Simulation summary

With r2SCAN+rVV10, we obtain for TlScF<sub>6</sub> in R-3, rhombohedral a total spin moment of 0.00 μB per formula unit.

Calculations on ScNi<sub>2</sub>B<sub>2</sub>C in Cmcm, orthorhombic with r²SCAN yield a total spin moment of 0.00 μB/formula unit.

With r²SCAN, we obtain for Ba2Ir2Al in C2/c a total magnetic moment per formula unit of 0.00 μB.

With GGA-PBE, we obtain for CoV2C2 in Pnnm a net magnetic moment of 0.00 μB per formula unit.